{"compound": "K2NiF5", "space_group": "No. 62", "method": "r²SCAN+U", "lowest optical vibration at Γ in either order [cm⁻¹]": 65, "spin-phonon shift at Γ [cm⁻¹]": 23}